| formula | theory | valence band lineup (film measured from the substrate) [eV] | conduction band lineup (film measured from the substrate) [eV] |
|---|---|---|---|
| I-42d CdSnP2(110) on I-42d CuInSe2(110) | r2SCAN+rVV10 with HSE06 band edges | -0.0737 | 0.384 |